Computed values

Task: estimate the MACE-MPA-0 (machine-learned potential) result for Y2SeS (space group R3m).
Answer: volume of the unit cell (hexagonal axes) 277.0 Å³ and number of formula units Z 3

Task: estimate the GGA-PBE result for hafnium nickel antimonide (Hf5NiSb3) (space group P6_3/mcm).
Answer: volume of the unit cell (18 atoms) 364.3 Å³